Calculated properties

## K2LiAlP2 [Ibam], holes
HSE06 with spin–orbit coupling results
(PF/τ)_max (300 K): 9.0 ×10¹⁰ W/(m K² s)
(PF/τ)_max (600 K): 20 ×10¹⁰ W/(m K² s)
(PF/τ)_max (900 K): 31 ×10¹⁰ W/(m K² s)

## bulk Janus 3R-molybdenum sulfoselenide, negative charge carriers (e⁻)
HSE06 with spin–orbit coupling results
(PF/τ)_max (300 K): 33 ×10¹⁰ W/(m K² s)
(PF/τ)_max (600 K): 75 ×10¹⁰ W/(m K² s)
(PF/τ)_max (900 K): 110 ×10¹⁰ W/(m K² s)

## AgSbTe2 [R-3m], electrons
HSE06 with spin–orbit coupling results
(PF/τ)_max (300 K): 11 ×10¹⁰ W/(m K² s)
(PF/τ)_max (600 K): 44 ×10¹⁰ W/(m K² s)
(PF/τ)_max (900 K): 81 ×10¹⁰ W/(m K² s)

## rhombohedral carbon [R-3m], p-type transport
r2SCAN with spin–orbit coupling results
remark: The undoped crystal's own electrons and holes change the coefficient by 10 μV/K or more up to 10²⁰ per cm³ at 300 K, up to 10²⁰ at 600 K and up to 10²⁰ at 900 K, and the second set's often at heavier doping and lower temperature too. Those values, of which some even have their sign reversed, hang on the overlap, and on giving electrons and holes the same relaxation time. r2SCAN can close a real gap. HSE06 gives these bands no gap
(PF/τ)_max (300 K): 8.7 ×10¹⁰ W/(m K² s)
(PF/τ)_max (600 K): 14 ×10¹⁰ W/(m K² s)
(PF/τ)_max (900 K): 26 ×10¹⁰ W/(m K² s)